Computed values

Formula  Symmetry  Case  Functional  Remark  Result
CoMn₅O₁₂  C2/m, No. 12  at 600 K  r²SCAN+U+rVV10  -  lattice thermal conductivity 41 W m⁻¹ K⁻¹; isotopically pure κ_ph 41 W m⁻¹ K⁻¹; lattice thermal conductivity at a crystallite size of 100 nm 30 W m⁻¹ K⁻¹; phonon thermal diffusivity 11 mm²/s; heat capacity at constant volume (C_v) 3.60 MJ/(m³ K); C_v-weighted anharmonic phonon linewidth as % of frequency 0.83
AsP₇  P3m1, No. 156  -  HSE  -  computed band gap 2.08 eV
SnSbTe₄  C2/m, No. 12  -  r²SCAN+rVV10  -  computed band gap 0.00 eV
CsRbAl₂Br₈  R3̄, No. 148  -  r²SCAN+rVV10  -  formation energy relative to the convex hull 7 meV/atom; energy of cohesion 3.35 eV per atom; crystal density 3.50 g/cm³
Cu₃GeO₄  Pmn2₁, No. 31  -  PBEsol+U  -  highest longitudinal-optic (LO) polar mode frequency 742 cm⁻¹
6H-rubidium magnesium fluoride  -  -  r²SCAN  -  bulk modulus K 65 GPa
ZrF₄ (zirconium tetrafluoride)  P2₁/c, No. 14  at 600 K  r²SCAN  -  a-axis phonon thermal conductivity κ_ph 2.6 W m⁻¹ K⁻¹; lattice thermal conductivity along the b axis 2.5 W m⁻¹ K⁻¹; lattice thermal conductivity along the c axis 2.2 W m⁻¹ K⁻¹
Sr₃Ga₂O₆  R3̄c, No. 167  -  MACE-MPA-0 (machine-learned potential)  without LO-TO splitting  highest phonon wavenumber at q = 0 (without LO–TO splitting) 659 cm⁻¹